First-principles data

formula  symmetry  theory  remark  electronic contribution to the electro-optic coefficient r11 [pm/V]
SrBe3O4  P-62c  r2SCAN meta-GGA  signs depend on the cell's orientation  -0.36